First-principles data

Compound & Space group & Method & Result \\
\hline
ordered Cd₀.₂₅Hg₀.₅Zn₀.₂₅S & I4̄2m & mBEEF & energy of formation -0.5 eV per atom \\
La2YCuTe5 & Cmc21 & r²SCAN+rVV10 & elastic constant (C11) 107 GPa; elastic constant (C12) 35.1 GPa; elastic constant (C13) 42.6 GPa; elastic constant (C22) 83.3 GPa; elastic constant (C23) 35.6 GPa; elastic constant (C33) 84.3 GPa \\
As3 P1 S3 Y8 & R3̄m & r2SCAN & unscreened plasma energy of free electrons 3.02 eV; least unscreened plasma energy over polarisations 2.95 eV; lowest plasmon 16.60 eV; sunlight absorbed by an opaque piece 57 %; daylight through a 10 nm film 67 %; width of hyperbolic range 0.00 eV \\
N2 S1 Si1 Ti4 & P6̄m2 & r2SCAN & states at the Fermi level 0.56 per eV per atom \\